Simulation summary

RbCaInP2 (P-4m2)
functional: DFT-PBE
volume of the conventional unit cell (5 atoms): 176.9 Å³

nickel
functional: DFT (r2SCAN)
unit cell volume (4 atoms): 42.08 Å³

Ca3GaN3 (Cmcm)
functional: DFT (r2SCAN)
cell volume V: 443.8 Å³
number of formula units Z: 4

SrMg2Al2 (I4/mmm)
functional: hybrid DFT (HSE06)
cell volume V: 256.5 Å³
number of atoms in the cell: 10

chalcopyrite ZnSnN2 (I-42d)
functional: DFT-PBEsol
unit cell volume (Z = 4): 214.2 Å³

MnInSn (I4mm)
functional: hybrid DFT (HSE06)
conventional cell volume: 138.2 Å³
number of formula units Z: 2
volume per atom: 23.03 Å³

iron pyroborate (P-1)
functional: BLYP
cell volume V (Z = 2): 187.2 Å³

V3Tc2F15 (C2)
functional: r2SCAN+U
cell volume (40 atoms): 610.0 Å³
volume per atom: 15.25 Å³